Q: What does r²SCAN give for monoclinic SrPd2Sn2 (C2/m)?
A: The atomic volume is 23.9 Å³/atom.